DFT results

TiSnAs (P4/nmm)
functional: r²SCAN
real part of the relative permittivity at 633 nm: 2.6
imaginary part of the dielectric constant at a wavelength of 633 nm: 16

AgAl2Cu3 (C2/c, #15)
functional: r²SCAN
real part of the relative permittivity at 633 nm: -9.1
imaginary part of the dielectric constant at a wavelength of 633 nm: 19

IrNi5Zr2 (Pbam, #55)
functional: r²SCAN
real part of the relative permittivity at 633 nm: 16
imaginary part of the dielectric constant at a wavelength of 633 nm: 43

CaLa2Pd2 (P4/mbm, #127)
functional: r²SCAN
real part of the relative permittivity at 633 nm: -2.4
imaginary part of the dielectric constant at a wavelength of 633 nm: 15

AsNiSe (P213, #198)
functional: r²SCAN
real part of the relative permittivity at 633 nm: 8.3
imaginary part of the dielectric constant at a wavelength of 633 nm: 17

AgAu2Sr2 (Immm, #71)
functional: r²SCAN
real part of the relative permittivity at 633 nm: -9.9
imaginary part of the dielectric constant at a wavelength of 633 nm: 9.7

Au6Ba2BiZn (C2/m, #12)
functional: r²SCAN
real part of the relative permittivity at 633 nm: -7.0
imaginary part of the dielectric constant at a wavelength of 633 nm: 15

HfPd2 (I4/mmm, #139)
functional: r²SCAN
real part of the relative permittivity at 633 nm: 5.5
imaginary part of the dielectric constant at a wavelength of 633 nm: 9.0

Ni4P2Tb (P42/mnm, #136)
functional: r²SCAN
real part of the relative permittivity at 633 nm: -2.9
imaginary part of the dielectric constant at a wavelength of 633 nm: 14

Ag4In4Sr3 (Immm, #71)
functional: r²SCAN
real part of the relative permittivity at 633 nm: -3.8
imaginary part of the dielectric constant at a wavelength of 633 nm: 15

Au2MgSn (Cmcm, #63)
functional: r²SCAN
real part of the relative permittivity at 633 nm: -28
imaginary part of the dielectric constant at a wavelength of 633 nm: 18

AsSb (R3m, #160)
functional: r2SCAN+rVV10
real part of the relative permittivity at 633 nm: 3.3
imaginary part of the dielectric constant at a wavelength of 633 nm: 38

IrNiPtRu (P4mm, #99)
functional: r²SCAN
real part of the relative permittivity at 633 nm: -27
imaginary part of the dielectric constant at a wavelength of 633 nm: 36

Ir3Sc4Zn (R-3m, #166)
functional: r²SCAN
real part of the relative permittivity at 633 nm: -6.8
imaginary part of the dielectric constant at a wavelength of 633 nm: 13

1T''-NbTe2
functional: r2SCAN+rVV10
real part of the relative permittivity at 633 nm: 5.3
imaginary part of the dielectric constant at a wavelength of 633 nm: 13

Ag5In2Sn (I4/mmm, #139)
functional: r²SCAN
real part of the relative permittivity at 633 nm: -21
imaginary part of the dielectric constant at a wavelength of 633 nm: 19

Ag15Al4Sn (P4/mmm)
functional: r²SCAN
real part of the relative permittivity at 633 nm: -18
imaginary part of the dielectric constant at a wavelength of 633 nm: 10

Ag2CuZn (P4mm, #99)
functional: r²SCAN
real part of the relative permittivity at 633 nm: -20
imaginary part of the dielectric constant at a wavelength of 633 nm: 3.9

Mg2Pt3Sb (R-3m)
functional: r²SCAN
real part of the relative permittivity at 633 nm: -7.5
imaginary part of the dielectric constant at a wavelength of 633 nm: 21

ScTi2Pd8 (C2/m)
functional: r²SCAN
real part of the relative permittivity at 633 nm: 5.4
imaginary part of the dielectric constant at a wavelength of 633 nm: 26

CaLa2Au (Cmcm)
functional: r²SCAN
real part of the relative permittivity at 633 nm: -10
imaginary part of the dielectric constant at a wavelength of 633 nm: 18

La2Ni3Ga (P63/mmc)
functional: r²SCAN
real part of the relative permittivity at 633 nm: -5.9
imaginary part of the dielectric constant at a wavelength of 633 nm: 23

PdAl4Si (I41/amd)
functional: r²SCAN
real part of the relative permittivity at 633 nm: 12
imaginary part of the dielectric constant at a wavelength of 633 nm: 35

B2CoNb (Pnma, #62)
functional: r²SCAN
real part of the relative permittivity at 633 nm: 2.6
imaginary part of the dielectric constant at a wavelength of 633 nm: 22

CCo2CrGa (P4/mmm, #123)
functional: r²SCAN
real part of the relative permittivity at 633 nm: 5.5
imaginary part of the dielectric constant at a wavelength of 633 nm: 20

AlFe2GaNi2Ti2 (P-4m2, #115)
functional: r²SCAN
real part of the relative permittivity at 633 nm: 7.9
imaginary part of the dielectric constant at a wavelength of 633 nm: 20

PdAg2Au8 (C2/m)
functional: r²SCAN
real part of the relative permittivity at 633 nm: -9.0
imaginary part of the dielectric constant at a wavelength of 633 nm: 8.9

SrCa2SiO (P4/mmm)
functional: r²SCAN
real part of the relative permittivity at 633 nm: 8.5
imaginary part of the dielectric constant at a wavelength of 633 nm: 8.0

CaCd2 (Imma, #74)
functional: r²SCAN
real part of the relative permittivity at 633 nm: -12
imaginary part of the dielectric constant at a wavelength of 633 nm: 13

Sc2NiPt (Amm2)
functional: r²SCAN
real part of the relative permittivity at 633 nm: -1.9
imaginary part of the dielectric constant at a wavelength of 633 nm: 19

GeLaMgSi (I41/amd, #141)
functional: r²SCAN
real part of the relative permittivity at 633 nm: 5.5
imaginary part of the dielectric constant at a wavelength of 633 nm: 21

CaLa4As5 (Immm)
functional: r2SCAN+rVV10
real part of the relative permittivity at 633 nm: 5.0
imaginary part of the dielectric constant at a wavelength of 633 nm: 6.0